First-principles data

## AgSO4 (I-4)
vdW-DF-cx+U results
unit cell volume (12 atoms): 160.4 Å³
volume per atom: 13.36 Å³